Computed values

compound  space group  case  functional  result
LaYGeI2  R3m  sheet, 1 layer  PET-OMAD-S+D3(BJ) (machine-learned potential)  formation energy -1.34 eV/atom
hexagonal PtBa  P63/mmc, #194  -  anisotropic Eliashberg theory in PBEsol  superconducting temperature by anisotropic Eliashberg theory 0.0 K
tetragonal Au4Cr  I4/m, #87  -  DFT (r2SCAN)  density 16.35 g/cm³; energy above competing phases -10 meV/atom; cohesive energy 3.52 eV/atom; states at Fermi level 0.25 per eV per atom
tetragonal ordered AlSb0.5P0.5  P-4m2, #115  -  DFT-LDA  calculated band gap 0.59 eV